{"formula": "CH2N6O2", "sg": "P-1", "xc": "r2SCAN+rVV10", "elastic constant (C44) [GPa]": 8.6, "elastic constant (C55) [GPa]": 10.2, "elastic constant (C66) [GPa]": 11.0, "elastic constant (C14) [GPa]": 0.6, "elastic constant (C15) [GPa]": -3.8, "elastic constant (C16) [GPa]": 8.4}
{"formula": "BaPb2BrF5", "sg": "P4/nmm", "xc": "r2SCAN", "electron Frohlich coupling": 3.65, "electron polaron binding [meV]": 119, "electron polaron mass [m_e]": 1.1, "hole Frohlich coupling": 7.38, "mean longitudinal polar phonon [meV]": 31}
{"formula": "Ba2Au3As", "sg": "Fmmm", "xc": "r2SCAN", "field gradient Vzz (As) [×10²¹ V/m²]": -15.9, "field gradient's asymmetry (As)": 0.04, "quadrupole coupling size (As) [MHz]": 119, "highest NQR line (As) [MHz]": 59.6}
{"formula": "C13H14Br2Ti", "sg": "C2/c", "xc": "r2SCAN+rVV10", "elastic constant (C44) [GPa]": 7.1, "elastic constant (C55) [GPa]": 7.0, "elastic constant (C66) [GPa]": 5.1, "elastic constant (C15) [GPa]": 1.9, "elastic constant (C25) [GPa]": -4.0, "elastic constant (C35) [GPa]": -1.9}
{"formula": "FeTe3O7Br", "sg": "P21/c", "xc": "r2SCAN+U", "field gradient Vzz (Fe) [×10²¹ V/m²]": -3.06, "field gradient's asymmetry (Fe)": 0.80, "field gradient Vzz (Br) [×10²¹ V/m²]": 5.03, "field gradient's asymmetry (Br)": 0.56, "quadrupole coupling size (Br) [MHz]": 37.5, "highest NQR line (Br) [MHz]": 19.7}
{"formula": "Fm-3m BaSe(100) on F-43m ZnS(100)", "xc": "r2SCAN+rVV10", "work of separation [J/m²]": 0.712, "shortest distance across [Å]": 2.41, "interface dipole [eV]": -1.61}
{"formula": "CoNi7Si8", "sg": "P-1", "case": "neutral vacant nickel site (Va_Ni), under Ni-rich conditions, 2i site with fractional coordinates 0.29, 0.6, 0.38", "xc": "r2SCAN", "formation energy [eV]": 2.08}
{"formula": "trigonal Sm2O2S(01-11) contacted by cubic Al(111)", "xc": "r2SCAN+rVV10 with HSE06 band edges", "remark": "this method failed a lab check: a barrier's change between two metals on one substrate; 4f levels left out", "electron barrier [eV]": 1.19, "hole barrier [eV]": 2.74}
{"formula": "MgPtIn(110)", "sg": "I4mm", "case": "14.7 Å slab", "xc": "r2SCAN", "theoretical band gap [eV]": 0.00}
{"formula": "Ga6P4SbAs", "sg": "C222", "case": "constrained to the In6P4SbAs lattice", "xc": "PBEsol", "shear modulus (Hill average) [GPa]": 31.40, "Young's modulus (Hill average) [GPa]": 62.74, "Poisson's ratio (Hill average)": -0.001, "longitudinal speed of sound in a polycrystal [km/s]": 4.088, "transverse speed of sound in a polycrystal [km/s]": 2.892, "elastic Debye temperature [K]": 310.2}
{"formula": "Ca2LaAg2Ga7", "sg": "R-3m", "case": "on the lattice of Ca2LaAg2Al7", "xc": "AM05", "theoretical band gap [eV]": 0.00}
{"formula": "MgHgS2", "sg": "Cm", "xc": "r2SCAN", "gap slope with pressure [meV/GPa]": 44.2, "theoretical gap slope with log volume [eV]": -2.58, "theoretical least direct gap slope with log volume [eV]": -2.58, "hydrostatic bulk modulus [GPa]": 58.5}